DFT-PBE gives CoKO₂ in #122 a magnetic moment of 0.00 μ_B/atom. r2SCAN+rVV10 predicts that BLiO₄Si in #82 has a lowest optical phonon frequency ω_opt(Γ) of 275 cm⁻¹ and a highest phonon frequency at Γ with the non-analytical term correction of 1186 cm⁻¹. As measured, Hf (HCP, P63/mmc) at ambient pressure has a = 3.188, c = 5.042 Å. As measured, Hf (α, P63/mmc) at ambient pressure has a density of 13.3 g/cm³. DFT-PBEsol gives α-Hf (at 3 gigapascals) a lattice parameter a of 3.128 Å, a unit cell dimension c of 4.958 Å, a mass per unit volume of 14.11 g/cm3, an avg. NN distance rNN of 3.067 Å, a minimum first-shell distance around Hf of 3.067 Å and a longest Hf–neighbour distance in the first coordination sphere of 3.128 Å. DFT (r2SCAN) predicts that In₃Ni in #136 has a mass per unit volume of 7.94 g/cm3, an energy relative to competing phases of 54 meV per atom, a cohesive energy (E_coh) of 3.06 eV per atom and a total density of states (TDOS) at EF of 0.43 per eV per atom.